Simulation summary

crystal & symmetry & theory & remark & result \\
\hline
trigonal TiHfCN & #156 & PBEsol & - & unit cell volume (4 atoms) 43.15 Å³ \\
monoclinic SrCaVMoO₆ & #15 & r²SCAN & - & unit cell volume (40 atoms) 468.4 Å³ \\
tetragonal SrAuSi₃ & #107 & AM05 & - & unit cell volume 189.4 Å³; number of formula units Z 2; volume per atom 18.94 Å³ \\
fluorite-type CoSi₂ & - & LAK & - & unit cell volume 152.7 Å³; number of atoms in the cell 12 \\
MgCoO2 & P4/mmm & MACE-MPA-0 (machine-learned potential) & not the ground state & unit cell volume 40.10 Å³; number of formula units Z 1; volume per atom 10.03 Å³ \\
orthorhombic Hf₂MnNi & #71 & MACE-MPA-0 (machine-learned potential) & - & unit cell volume (8 atoms) 127.2 Å³ \\
cubic Ti₂Co₆B & #225 & PBEsol & - & unit cell volume 378.4 Å³; number of formula units Z 4 \\
cubic GdB₆ & #221 & PBE & - & unit cell volume (7 atoms) 69.58 Å³ \\
tetragonal HfTaC₂ & #123 & LAK & - & unit cell volume 47.67 Å³; number of atoms in the cell 4; volume per atom 11.92 Å³ \\
cubic HfCo₂ & #227 & r²SCAN & - & unit cell volume 312.8 Å³; number of formula units Z 8 \\
3R-AgInO₂ & - & PBEsol & - & unit cell volume (hexagonal axes) 174.9 Å³; number of formula units Z 3 \\
NaSn & P4/mmm & LDA & - & unit cell volume (Z = 1) 48.06 Å³ \\